HSE06 run on Cr1 Na2 O4 Sc1 (P2/m), Sn_Cr defect, 1 in every 4 substituted finished: calculated widest gap near the Fermi level = 2.783 eV, calculated gap between filled and empty levels = 0.854 eV, net spin moment of the cell = 8 μB, largest spin moment on one atom = 2.882 μB
r2SCAN run on Al1 As1 Ga5 N5 (P3), In_Ga defect (site 3 of 3), x_In = 6.67% finished: calculated widest gap near the Fermi level = 1.647 eV, calculated gap between filled and empty levels = 1.647 eV
HSE06 run on C4 Hg1 N4 S4 Zn1 (P1) finished: calculated widest gap near the Fermi level = 3.642 eV, calculated gap between filled and empty levels = 3.642 eV
r2SCAN run on Sr1 Te2 (I4/mcm), V_Sr⁰ defect, periodic cell with 48 atoms finished: calculated widest gap near the Fermi level = 0.576 eV, calculated gap between filled and empty levels = 0.000 eV